According to PET-OMAD-S (machine-learned potential), Mo2WTa2 in Fmmm has a unit cell volume of 325.4 Å³, a number of atoms in the cell of 20 and a volume per atom of 16.27 Å³. At the r²SCAN+rVV10 level, Hf5Bi4 in P63/mcm shows a unit cell volume of 414.9 Å³ and a number of atoms in the cell of 18. According to r²SCAN+U, FeF3 in Fd-3m has a unit cell volume (64 atoms) of 1113 Å³. According to DFT (PBEsol), BaCa3Zn4Ge4 in C2/m has a unit cell volume of 538.7 Å³, a number of atoms in the cell of 24 and a volume per atom of 22.45 Å³.